Formula  Space group  Theory  Volume of the conventional unit cell (hexagonal axes, Z = 3) [Å³]  Volume per atom [Å³]
KUBr₆  R-3  r2SCAN+rVV10  814.3  33.93